DFT results

1. trigonal GaPO4 (0001) covered by hexagonal MoS2 (0001): r²SCAN+rVV10 with HSE06 band edges valence band offset Ev(MoS2) − Ev(GaPO4) 2.16 eV, conduction band offset Ec(MoS2) − Ec(GaPO4) -3.11 eV
2. cubic GaAs (100) covered by orthorhombic Rb2Se3 (010): r²SCAN+rVV10 with HSE06 band edges valence band offset Ev(Rb2Se3) − Ev(GaAs) -1.34 eV, conduction band offset Ec(Rb2Se3) − Ec(GaAs) -1.11 eV
3. hexagonal Si3N4 (10-10) covered by tetragonal BiOF (001): r²SCAN+rVV10 with HSE06 band edges valence band offset Ev(BiOF) − Ev(Si3N4) -1.29 eV
4. tetragonal AgAlS2 (101) covered by tetragonal CuInS2 (101), fit 2: r²SCAN+rVV10 with dielectric-dependent hybrid r²SCAN band edges (remark: this method missed its lab check) valence band offset Ev(CuInS2) − Ev(AgAlS2) 1.21 eV, conduction band offset Ec(CuInS2) − Ec(AgAlS2) -1.43 eV
5. monoclinic TiS3 (001) covered by tetragonal AgInSe2 (110): r²SCAN+rVV10 with HSE06 band edges valence band offset Ev(AgInSe2) − Ev(TiS3) -0.06 eV, conduction band offset Ec(AgInSe2) − Ec(TiS3) -0.26 eV
6. tetragonal MgH2 (110) covered by zinc-blende ZnTe (110): r²SCAN+rVV10 with HSE06 band edges valence band offset Ev(ZnTe) − Ev(MgH2) 2.49 eV, conduction band offset Ec(ZnTe) − Ec(MgH2) -0.351 eV
7. monoclinic ZnWO4 (111) covered by monoclinic ZrO2 (11-1), fit 2: r²SCAN+rVV10 with HSE06 band edges valence band offset Ev(ZrO2) − Ev(ZnWO4) 0.800 eV, conduction band offset Ec(ZrO2) − Ec(ZnWO4) 1.65 eV
8. Fm-3m CrN(100) on F-43m LiAlSi(100): r²SCAN+rVV10 with HSE06 band edges valence band offset Ev(CrN) − Ev(LiAlSi) -1.13 eV, conduction band offset Ec(CrN) − Ec(LiAlSi) 0.03 eV
9. PbFCl-type LaSF (001) covered by orthorhombic NdRhO3 (001): r²SCAN+rVV10 with HSE06 band edges (remark: 4f levels left out) valence band offset Ev(NdRhO3) − Ev(LaSF) 0.48 eV, conduction band offset Ec(NdRhO3) − Ec(LaSF) 0.39 eV
10. tetragonal La2O2Te (101) covered by cubic CaS (100), fit 2: r²SCAN+rVV10 with HSE06 band edges valence band offset Ev(CaS) − Ev(La2O2Te) -1.11 eV, conduction band offset Ec(CaS) − Ec(La2O2Te) -0.336 eV
11. tetragonal Zr3GeO8 (101) covered by β-Ba2TiO4 (001): r²SCAN+rVV10 with HSE06 band edges valence band offset Ev(Ba2TiO4) − Ev(Zr3GeO8) 0.20 eV, conduction band offset Ec(Ba2TiO4) − Ec(Zr3GeO8) 0.25 eV
12. orthorhombic La3TaO7 (001) covered by cubic CdTe (110): r²SCAN+rVV10 with HSE06 band edges valence band offset Ev(CdTe) − Ev(La3TaO7) 0.960 eV, conduction band offset Ec(CdTe) − Ec(La3TaO7) -2.68 eV
13. P-6m2 GaSe(0001) on Fd-3m Si(111), fit 2: r²SCAN+rVV10 with HSE06 band edges valence band offset Ev(GaSe) − Ev(Si) -0.504 eV, conduction band offset Ec(GaSe) − Ec(Si) 0.161 eV; vs experiment: the interface of Si with GaSe: valence band offset = 0.74 eV (in size), conduction band offset = 0.2 eV (in size, amorphous Si on cleaved GaSe, photoemission)
14. tetragonal MgH2 (100) covered by cubic MgSe2 (100): r²SCAN+rVV10 with HSE06 band edges valence band offset Ev(MgSe2) − Ev(MgH2) 1.98 eV, conduction band offset Ec(MgSe2) − Ec(MgH2) -0.24 eV
15. InSe (0001) [P-6m2] covered by tetragonal PbTiO3 (100): r²SCAN+rVV10 with HSE06 band edges valence band offset Ev(PbTiO3) − Ev(InSe) -0.28 eV, conduction band offset Ec(PbTiO3) − Ec(InSe) 1.48 eV
16. Fm-3m LiCl(100) on Fm-3m BaS(100): r²SCAN+rVV10 with HSE06 band edges valence band offset Ev(LiCl) − Ev(BaS) -2.57 eV, conduction band offset Ec(LiCl) − Ec(BaS) 2.26 eV